We ran r²SCAN+SOC on WNi6Rh in I4/mmm and found that its spin magnetisation is 0.30 T.
When ZrNiPt6 in C2/m is calculated with r²SCAN+SOC, the spin magnetisation is 0.10 T.